DFT results

Compound & Space group & Case & Theory & Remark & Result \\
\hline
Ag2CdGeTe2Se2 & C2 & Se vacancy, in the growth that favours it most & r2SCAN+rVV10 with HSE06 band edges & - & formation energy with Fermi level in mid gap 1.49 eV \\
Ag$_8$Se$_2$S & Cm & - & DFT-r2SCAN & - & energy above hull 83 meV/atom; cohesive energy 2.84 eV/atom; density 8.11 g/cm³ \\
La$_2$Ru$_2$In$_3$ & P$\bar{1}$ & - & DFT-r2SCAN & - & unscreened plasma energy of free electrons 2.47 eV; least unscreened plasma energy over polarisations 1.89 eV; lowest plasmon 12.53 eV; sunlight absorbed by an opaque piece 48 %; daylight through a 10 nm film 20 %; width of hyperbolic range 0.00 eV \\
Ag2Al2TeSe3 & C2 & Se on Al's site & r2SCAN+rVV10 with HSE06 band edges & further charges may be stable & zero phonon line (electron capture at charge 0) 1.25 eV; relaxation energy (electron capture at charge 0) 0.31 eV; mean phonon energy (electron capture at charge 0) 19 meV; lower bound on the Huang Rhys factor (electron capture at charge 0) 16.5; classical barrier to nonradiative capture (electron capture at charge 0) 0.71 eV; emission peak if radiative (electron capture at charge 0) 0.94 eV \\
Cs$_3$Ce$_3$ThSe$_8$ & R$\bar{3}$m & - & r2SCAN+rVV10 & - & other spins edge below the valence band top 0.02 eV; other spins edge above the conduction band bottom 0.03 eV \\
Y4Zn3Sn & R-3m & - & DFT-r2SCAN & - & field gradient Vzz (Sn) 1.36 ×10²¹ V/m²; field gradient's asymmetry (Sn) 0.00 \\
Bi$_2$GeO$_5$ & Cmc2$_1$ & germanium interstitial & DFT-HSE06 & further charges may be stable & zero phonon line (hole capture at charge +3) 2.41 eV; mean phonon energy (hole capture at charge +3) 39 meV \\
CaMg$_2$As$_2$ & P$\bar{3}$m1 & lithium on the calcium site, in the growth that favours it most & r2SCAN with HSE06 band edges & - & formation energy with Fermi level at valence band top (charge 0) 1.12 eV; formation energy with Fermi level at valence band top (charge -1) 1.15 eV \\